DFT results

[r2SCAN] Cu3TiS4 [No. 215]: nearest neighbours (Ti–S) = 2.27 Å, nearest neighbours (Cu–S) = 2.33 Å
[r2SCAN+rVV10] C17H12BrFN2O2 [P-1]: nearest neighbours (H–N) = 1.02 Å, nearest neighbours (C–H) = 1.08 Å, nearest neighbours (C–O) = 1.22 Å, nearest neighbours (C–C) = 1.35 Å, nearest neighbours (C–F) = 1.35 Å, nearest neighbours (C–N) = 1.36 Å
[r2SCAN] Ti6Co5Cu [No. 71]: nearest neighbours (Ti–Co) = 2.59 Å, nearest neighbours (Ti–Cu) = 2.61 Å
[r2SCAN+rVV10] RbPaS2 [No. 166]: nearest neighbours (Pa–S) = 2.80 Å, nearest neighbours (Rb–S) = 3.28 Å
[r2SCAN+rVV10] Nd2H2I3Br [P3m1]: nearest neighbours (Nd–H) = 2.36 Å, nearest neighbours (Nd–Br) = 3.03 Å, nearest neighbours (H–I) = 3.19 Å, nearest neighbours (Nd–I) = 3.20 Å
[r2SCAN] hexagonal NiTe: nearest neighbours (Ni–Ni) = 2.66 Å, nearest neighbours (Ni–Te) = 2.67 Å
[r2SCAN] Pu2Sc2CBi2 [No. 139]: nearest neighbours (Sc–C) = 2.31 Å, nearest neighbours (Pu–C) = 2.49 Å, nearest neighbours (Sc–Bi) = 3.18 Å
[r2SCAN] SnRuTe [No. 14]: nearest neighbours (Sn–Ru) = 2.63 Å, nearest neighbours (Ru–Te) = 2.64 Å
[r2SCAN] Hg2PdPuO6 [C2/m]: nearest neighbours (Pu–O) = 1.89 Å, nearest neighbours (Pd–O) = 1.99 Å, nearest neighbours (Hg–O) = 2.18 Å
[r2SCAN] Pd3Pt2Zn [Cmmm]: nearest neighbours (Pd–Zn) = 2.70 Å, nearest neighbours (Pd–Pt) = 2.73 Å
[r2SCAN+rVV10] RbLi2BiCl6 [No. 148]: nearest neighbours (Li–Cl) = 2.53 Å, nearest neighbours (Bi–Cl) = 2.71 Å, nearest neighbours (Rb–Cl) = 3.26 Å
[r2SCAN] CuMg2TeO6 [No. 1]: nearest neighbours (Te–O) = 1.89 Å, nearest neighbours (Cu–O) = 1.94 Å, nearest neighbours (Mg–O) = 1.99 Å
[r2SCAN] Na3U2HfN6 [C2/m]: nearest neighbours (U–N) = 2.22 Å, nearest neighbours (Hf–N) = 2.23 Å, nearest neighbours (Na–N) = 2.62 Å
[r2SCAN] Ba3Am2O7 [No. 139]: nearest neighbours (Am–O) = 2.19 Å, nearest neighbours (Ba–O) = 2.54 Å
[r2SCAN] Pd5HgS [P4/mmm]: nearest neighbours (Pd–S) = 2.45 Å, nearest neighbours (Pd–Hg) = 2.81 Å
[r2SCAN+rVV10] BaCuAs [No. 194]: nearest neighbours (Cu–As) = 2.49 Å, nearest neighbours (Ba–Cu) = 3.39 Å